Computed values

## LiAlCr4S8 in #216
r2SCAN with spin–orbit coupling results
magnetic anisotropy constant: -0.050 MJ/m³
magnetic anisotropy energy: -0.019 meV per magnetic atom

## YFe3Al9 in #12
r2SCAN results
formation energy: -0.34 eV per atom